First-principles data

[PBEsol+DMFT] Sr2Ni3 (P-3m1): electronic heat capacity coefficient γ = 15.325 mJ/(mol K²)
[PBEsol+DMFT] TaNbVN3 (P3m1), +0.5% biaxial strain in the (0001) plane: electronic heat capacity coefficient γ = 1.020 mJ/(mol K²)
[PBEsol+DMFT] In₅NiTi (No. 123): electronic heat capacity coefficient γ = 12.054 mJ/(mol K²)
[PBEsol+DMFT] PtCo3Al4 (P4/mmm): electronic heat capacity coefficient γ = 7.184 mJ/(mol K²)
[PBEsol+DMFT] VZrPtS6 (P3m1): electronic heat capacity coefficient γ = 46.251 mJ/(mol K²)
[PBEsol+DMFT] In₃Pd₄Co (No. 10): electronic heat capacity coefficient γ = 61.232 mJ/(mol K²)
[PBEsol+DMFT] TiWTa₂ (No. 225): electronic heat capacity coefficient γ = 16.720 mJ/(mol K²)
[PBEsol+DMFT] ZnTiSc₂N (No. 123): electronic heat capacity coefficient γ = 6.250 mJ/(mol K²)
[PBEsol+DMFT] MoNbB₄ (No. 191), 2/2 superlattice: electronic heat capacity coefficient γ = 6.276 mJ/(mol K²)
[PBEsol+DMFT] Zr₂Fe₂CSi₂ (No. 12), (1 0 0) face, thickness t = 4.0 Å: electronic heat capacity coefficient γ = 21.469 mJ/(mol K²)
[PBEsol+DMFT] CdZn₂Ti₃ (No. 65): electronic heat capacity coefficient γ = 28.302 mJ/(mol K²)
[PBEsol+DMFT] MnSi2 (Fm-3m): electronic heat capacity coefficient γ = 36.09 mJ/(mol K²)